DFT results

GeSi₄Sn (space group Imm2) / LDA / computed lowest direct band-gap energy E_dir: 0.219 eV
Cs₂HgSnTe₄ (space group I-42m) / PBEsol / computed lowest direct band-gap energy E_dir: 1.056 eV
AsF₅Fr₂O (space group I4mm) / r2SCAN / computed lowest direct band-gap energy E_dir: 4.084 eV
strontium tungstate (space group P2/c), +3% uniaxial strain along [001] / mBEEF / computed lowest direct band-gap energy E_dir: 3.630 eV
Ca2MgSe3 (space group P-3m1) / evGW0@PBEsol / computed lowest direct band-gap energy E_dir: 4.131 eV
Ba₃Bi₄Sc₂ (space group C2/m), -0.75% biaxial strain in the (100) plane / HSE06 / computed lowest direct band-gap energy E_dir: 1.011 eV
Al₃As₃GaP (space group Cm), -1.5% biaxial strain in the (010) plane / r2SCAN+D3(BJ) / computed lowest direct band-gap energy E_dir: 2.069 eV
Ba3O2Se (space group P-3m1) / TASK / computed lowest direct band-gap energy E_dir: 3.208 eV
GaInN₅ScY₂ (space group Cm) / GW (G₀W₀@r2SCAN) / computed lowest direct band-gap energy E_dir: 2.844 eV
Bi₄O₈PbSr (space group Cm) / r2SCAN+D3(BJ) / computed lowest direct band-gap energy E_dir: 2.640 eV
BiO₂TeY (space group P2₁/m) / HSE06 / computed lowest direct band-gap energy E_dir: 2.551 eV / median optical transition energy E_med: 4.863 eV
NaInS2 (space group R3m), on the lattice of NaScS2 / LDA / computed lowest direct band-gap energy E_dir: 1.831 eV